Simulation summary

According to DD-RSH-CAM, La$_{\mathrm{Pb}}$ in galena (PbS) (Fm$\bar{3}$m) (remark: further charges may be stable) has a transition level above valence band (+1/0) of 0.57 eV and a transition level below conduction band (+1/0) of 0.00 eV.
At the HSE06 level, Vac$_{\mathrm{Sc}}$ in Sr$_3$ScP$_3$ (P2$_1$/c) shows a transition level above valence band (+3/+1) of 0.99 eV, a transition level below conduction band (+3/+1) of 1.35 eV, a transition level above valence band (+1/-3) of 1.39 eV and a transition level below conduction band (+1/-3) of 0.95 eV.
At the r2SCAN+rVV10 with HSE06 band edges level, Vac$_{\mathrm{I}}$ in Nb$_3$TeI$_7$ (P3m1) (Wyckoff position 3d (0.5, 0.5, 0.22)) shows a transition level above valence band (+1/0) of 1.04 eV and a transition level below conduction band (+1/0) of 0.13 eV.
According to r2SCAN with HSE06 band edges, Mg on Y's site in pyrochlore Y2Ge2O7 (Fd-3m) (remark: further charges may be stable) has a transition level above valence band (0/-1) of 1.19 eV and a transition level below conduction band (0/-1) of 4.00 eV.
At the DD-RSH-CAM level, Vac$_{\mathrm{Te}}$ in AuAlTe$_2$ (P4$_2$/m) (remark: further charges may be stable) shows a transition level above valence band (+2/0) of 0.46 eV and a transition level below conduction band (+2/0) of 2.35 eV.
At the r2SCAN level, La on Hf's site in amorphous HfSiO4 (mean over sites) (remark: the same calculation in HSE06 failed its lab check; a learned potential made the glass) shows a transition level above valence band (0/-1) of 0.76 eV.
According to HSE06, Si vacancy in Ca3Al3NbSi2O14 (P321) has a transition level above valence band (-3/-4) of 4.06 eV and a transition level below conduction band (-3/-4) of 1.53 eV.
At the HSE06 level, Vac$_{\mathrm{N}}$ in MgZn$_2$N$_2$ (P$\bar{3}$m1) (remark: further charges may be stable) shows a transition level above valence band (+1/0) of 1.45 eV and a transition level below conduction band (+1/0) of 0.00 eV.